Computed values

Ru4NiPd3Si4 (I-42m); HSE06 hybrid DFT (remark: doubtful); conventional cell volume (24 atoms) 325.8 Å³; volume per atom 13.57 Å³
barium strontium iridium oxide BaSrIrO₄ (I4mm); MACE-MPA-0 (machine-learned potential); conventional cell volume (14 atoms) 211.5 Å³
Mg₂Cd₂S₃Se (P3m1); PET-OMat-S (machine-learned potential); conventional cell volume 203.9 Å³; number of formula units Z 1; volume per atom 25.49 Å³
NiGaO3 (P63/mmc); CHGNet 0.3.0 (machine-learned potential); conventional cell volume 104.8 Å³; number of formula units Z 2
Si (Pm-3n); OFR2; conventional cell volume (8 atoms) 116.9 Å³
calcium ruthenium hydride Ca₂RuH₄ (I4/mmm); r2SCAN meta-GGA; conventional cell volume (Z = 2) 177.2 Å³; volume per atom 12.66 Å³
CsAu (C2/c); r2SCAN meta-GGA; conventional cell volume 1274 Å³; number of atoms in the cell 32; volume per atom 39.80 Å³
C6H17SbN2O5 (P-1); r2SCAN+D3(BJ); conventional cell volume (62 atoms) 525.5 Å³
Al3NO3 (R-3m); GGA-PBE; conventional cell volume (hexagonal axes) 393.7 Å³; number of formula units Z 6; volume per atom 9.375 Å³
lanthanum copper selenide LaCuSe₂ (C2/m); PET-OMAD-S (machine-learned potential); conventional cell volume 399.3 Å³; number of formula units Z 4
intermetallic LaZn₂ (Imma); r2SCAN meta-GGA; conventional cell volume 265.2 Å³; number of atoms in the cell 12
Sr3PBr3 (Pm-3m); r2SCAN+D3(BJ)-ATM; conventional cell volume 234.8 Å³; number of atoms in the cell 7